First-principles data

[r2SCAN+U] Bi2FeTiO6 in P1: shear modulus = 33.7 GPa, Young's modulus = 89.8 GPa, Poisson ratio = 0.33, density = 7.93 g/cm³, hydrostatic bulk modulus = 78.5 GPa, universal anisotropy index = 2.4
[r2SCAN] CoBe5 in F-43m: interband ε2 (0.5 eV) = 54, interband ε2 (0.75 eV) = 15, interband ε2 (1 eV) = 9.8, interband ε2 (1.25 eV) = 6.6, interband ε2 (1.5 eV) = 11, interband ε2 (2 eV) = 16